We ran PET-MAD-S 1.6 (machine-learned potential) on rhombohedral CaTaN2 (calcium tantalum nitride) (space group R-3m, No. 166) and found that its modulus of rigidity (Hill average) is 141.3 GPa, its aggregate Young's modulus Y (VRH) is 345.8 GPa, its elastic stiffness coefficient c11 is 424.7 GPa, its elastic stiffness coefficient c12 is 121.8 GPa, its elastic stiffness coefficient c13 is 100.0 GPa and its elastic stiffness coefficient c33 is 384.9 GPa.
We ran r2SCAN+rVV10 on monoclinic Cu3BO3 (space group C2/m, No. 12) and found that its V/N is 13.5 Å³ per atom.
We ran HSE06 on trigonal CrRhAsO6 (space group P-31c, No. 163) and found that its maximum magnitude of the atomic-sphere moment μ(Cr) is 2.30 Bohr magnetons and its maximum magnitude of the atomic-sphere moment μ(Rh) is 0.43 Bohr magnetons.
When rhombohedral Ba-Ir-Au compound Ba2IrAu (space group R3m, No. 160) (+1.2% biaxial strain in the (0001) plane) is calculated with mTASK, the mean Fermi speed is 2.371 10⁵ m/s.
When triclinic LaPtO4 (lanthanum platinum oxide) (space group P-1, No. 2) is calculated with HSE06, the V/N is 14.5 Å³ per atom.
We ran r2SCAN on the (010) facet of orthorhombic SrAl2S4 (strontium aluminum sulfide) (space group Fddd, No. 70) (terminated by half a plane of Sr over S) and found that its surface energy averaged over both terminations is 0.77 J/m^2, its energy of occupied surface states above the valence band maximum is 1.22 eV and its isotropic part of the mean tensile surface stress is 0.0 N/m.
We ran r2SCAN+U on rhombohedral CrF3 (chromium fluoride) (space group R-3c, No. 167) and found that its energy offset ΔE to the next same-spin valence band is 0.00 eV.
We ran r2SCAN on tetragonal Hf-Pd-Pt compound Hf2PdPt9 (space group P4/mmm, No. 123) and found that its shortest Hf–Pt distance is 2.76 angstrom, its Pt–Pt nearest-neighbor distance is 2.81 angstrom and its shortest Pd–Pt distance is 2.82 angstrom.
We ran r2SCAN+rVV10 on trigonal NaBaScBr6 (sodium barium scandium bromide) (space group P-31c, No. 163) and found that its electron effective mass in the ab plane is 16 m_e and its effective electron mass in the c direction is 13 m_e.
When the (101) facet of tetragonal ordered Ba2.5Ca0.5Mg2 (space group P4/mmm, No. 123) (16.7 Å film) is calculated with r2SCAN+SOC, the electronic DOS in a window of about ±0.2 eV centered on the Fermi energy is 1.151 states/eV per atom.
We ran r2SCAN on the Zr-O pair (Zr_Si–O_i) in α-quartz SiO2 and found that its transition level ε(+2/+1) measured from the VBM is 0.12 eV, its transition level ε(+1/0) measured from the VBM is 0.69 eV, its acceptor ionization energy (0/−1) is 2.67 eV and its transition level ε(−1/−2) measured from the VBM is 3.46 eV.
We ran PET-OMat-S (machine-learned potential) on tetragonal Fe-Co compound FeCo8 (space group I4/mmm, No. 139) (-2% uniaxial strain along [100]) and found that its V/N is 10.9 Å³ per atom.